Formula  Space group  Theory  Result
tetragonal SrPdCuGa2  No. 129  r2SCAN meta-GGA  volume of the unit cell (Z = 2) 191.5 Å³; volume per atom 19.15 Å³
PdTl2Br2Cl4  I4/mmm  PET-MAD-S 1.6 (machine-learned potential)  cell volume V (Z = 2) 494.6 Å³
Pb4Cd4S7Se  P3m1  GGA-PBEsol  volume of the unit cell 472.3 Å³; number of formula units Z 1
rhombohedral ThCo3Cu2  No. 160  r2SCAN meta-GGA  cell volume (hexagonal axes) 264.1 Å³; number of atoms in the cell 18
PdCrO2 delafossite  -  HSE06+D3  unit-cell volume (hexagonal axes) 130.7 Å³; number of atoms in the cell 12; volume per atom 10.89 Å³
monoclinic Hf3SiO8  No. 12  SevenNet-0 (machine-learned potential)  unit-cell volume (Z = 2) 275.2 Å³
monoclinic Nb4Mo8Ir3Rh  No. 8  PET-MAD-S 1.6 (machine-learned potential)  unit cell volume (Z = 2) 507.4 Å³
tetragonal ordered Cd0.5Hg0.5TlCl  No. 115  PET-OMat-S (machine-learned potential)  volume of the conventional unit cell 194.6 Å³; number of atoms in the cell 6